V5CrRu2 (space group I4/mmm)
functional: r²SCAN
bulk modulus: 213 GPa

FePtSnO6 (space group P42nm)
functional: r2SCAN+U
bulk modulus: 216 GPa

Au2Sb2Te (space group Cmc21)
functional: r2SCAN+rVV10
bulk modulus: 74 GPa

MoCu4Al (space group Cmmm)
functional: GGA-PBEsol
bulk modulus: 173 GPa

C8H12Ag2N4O6S (space group C2/c)
functional: r2SCAN+rVV10
bulk modulus: 30 GPa

RhPtGa (space group Pnma)
functional: r²SCAN
bulk modulus: 220 GPa

Ba2CaSe3 (space group P-3m1)
functional: r2SCAN+rVV10
bulk modulus: 44 GPa

Mn6CoIr (space group Cmmm)
functional: r²SCAN
bulk modulus: 97 GPa